compound & space group & functional & remark & magnetization M [μ_B/atom] \\
\hline
cubic Ta$_3$Ga & Pm$\bar{3}$n & r2SCAN & - & 0.00 \\
monoclinic Hf(CN$_2$)$_2$ & C2/m & r2SCAN & - & 0.00 \\
ScWC2 & P63/mmc & r2SCAN & - & 0.00 \\
Ti2MnB2 & P4/mbm & r2SCAN & - & 0.00 \\
monoclinic BS$_2$ & P2$_1$/c & r2SCAN & - & 0.00 \\
tetragonal Ra$_2$CeO$_4$ & I4/mmm & r2SCAN & - & 0.00 \\
trigonal SbAsP & P$\bar{3}$m1 & r2SCAN & - & 0.00 \\
tetragonal LiCaCuSi$_2$ & I$\bar{4}$m2 & r2SCAN & - & 0.00 \\
orthorhombic CoF$_3$ & C222$_1$ & r2SCAN+U & - & 0.00 \\
rhombohedral MgAl$_4$O$_7$ & R$\bar{3}$ & r2SCAN+rVV10 & - & 0.00 \\
AsI3 & P-1 & r2SCAN+D4 & - & 0.00 \\
trigonal NiAuSb$_2$ & P$\bar{3}$m1 & r2SCAN & - & 0.00 \\
monoclinic ZrTiS$_6$ & Pm & r2SCAN+rVV10 & - & 0.00 \\
tetragonal Sc$_5$Hf$_5$Ni$_9$ & I$\bar{4}$ & r2SCAN & - & 0.00 \\
monoclinic CdSbO$_2$Cl & P2$_1$/c & r2SCAN & - & 0.00 \\
triclinic Cd$_2$B$_5$O$_9$I·H$_2$O & P1 & PBEsol & - & 0.00 \\
tetragonal Fe$_2$Ir & I4/mmm & r2SCAN & - & 2.31 \\
ZnCN2 & P42/mmc & r2SCAN & - & 0.00 \\
spinel MgTi2S4 & Fd-3m & PBE & - & 0.26 \\
orthorhombic NaOCN & Ima2 & r2SCAN & - & 0.00 \\
Gd2SiO & R-3m & r2SCAN & - & 0.00 \\
Dy5S7 & C2/m & r2SCAN & 4f moments left out & 0.00 \\
cubic PtBe$_2$ & Fm$\bar{3}$m & HSE06 & - & 0.00 \\
rhombohedral Ba$_2$Ga$_2$H$_9$F & R3 & PBE & - & 0.00 \\